With r2SCAN+rVV10 shifted to the HSE06 gap, we obtain for KTb(C2O4)(SO4)·H2O (P2_1/c, No. 14) a refractive index at long wavelengths of 1.64, an electronic permittivity of 2.70, a refractive index at 589 nm of 1.66, a birefringence at long wavelengths of 0.040, a birefringence at 589 nm of 0.046 and a Abbe number of 58.
Calculations on Li on Sr's site in Sr2YAlTe5 (Cmc21) (site 4a at 0 0.12 0.36, in the growth that favours it most) with r2SCAN+rVV10 with HSE06 band edges yield a formation energy with Fermi level at valence band top (charge +1) of 1.12 eV, a formation energy with Fermi level at valence band top (charge 0) of 1.27 eV and a formation energy with Fermi level at valence band top (charge -1) of 1.43 eV.
With r2SCAN+rVV10 with HSE06 band edges, we obtain for Cl on S's site in I-Cu2WS4 (I-42m) (in the growth that favours it most) a formation energy with Fermi level at valence band top (charge +1) of 0.28 eV, a formation energy with Fermi level at valence band top (charge 0) of 1.62 eV and a formation energy with Fermi level at valence band top (charge -1) of 3.93 eV.
With HISS, we obtain for AlAu2Ti (P4/mmm, No. 123) a calculated band gap of 0.0 eV.
Calculations on Cl10PbSr4 (I4/m, No. 87) with r2SCAN shifted to the HSE06 gap + SOC yield a refractive index at long wavelengths of 1.80, an electronic permittivity of 3.23, a refractive index at 589 nm of 1.83, a birefringence at long wavelengths of 0.001, a birefringence at 589 nm of 0.001 and a Abbe number of 31.
With DFT-r2SCAN, we obtain for N4Nb2TiV (Pmm2, No. 25) a density of 7.172 g/cm³, a mean distance to the nearest neighbour of 2.133 Å, a lattice constant a of 2.918 Å, a lattice constant b of 5.343 Å, a lattice constant c of 5.058 Å and a mean distance from the V site to its 6 nearest neighbours of 2.115 Å.
Calculations on Cd vacancy in Cu2CdGeSe2S2 (C2) (in the growth that favours it most) with r2SCAN with HSE06 band edges yield a formation energy with Fermi level at valence band top (charge 0) of 2.06 eV, a formation energy with Fermi level at valence band top (charge -1) of 2.12 eV and a formation energy with Fermi level at valence band top (charge -2) of 2.33 eV.
With DFT-r2SCAN, we obtain for MnS6Ti2 (P-3m1, No. 164) a formation energy of -1.3 eV per atom.